Nb4Mo3Ni2 (space group P-3m1)
functional: hybrid DFT (HSE06)
remark: doubtful: it includes the strain energy of another functional's geometry
enthalpy of formation: 0.1 eV/atom

cubic ordered K<sub>0.75</sub>Na<sub>0.25</sub>NbO<sub>3</sub> (space group No. 229)
functional: SevenNet-0 (machine-learned potential)
enthalpy of formation: -2.5 eV/atom

cubic Ra<sub>2</sub>MnNpO<sub>6</sub> (space group No. 225)
functional: r²SCAN+U
enthalpy of formation: -3.0 eV/atom

tetragonal MnPt<sub>2</sub>Cd (space group No. 123)
functional: DFT-LDA
enthalpy of formation: -0.3 eV/atom